| Crystal | Space group | System | Theory | Strain energy Es [meV atom⁻¹] | Shearing stress (τ) [GPa] |
|---|---|---|---|---|---|
| trigonal GeSb4Se7 | P-3m1 | +4.5% shear deformation between [1-100] and [0001] | r2SCAN+rVV10 | 4.231 | 1.189 |